DFT results

Crystal; Space group; Theory; Total magnetic moment [μB per formula unit]
ScPaF8; P-42c, #112; r²SCAN+rVV10; 0.00
NaAgUS3; P21/m, #11; r2SCAN; 2.00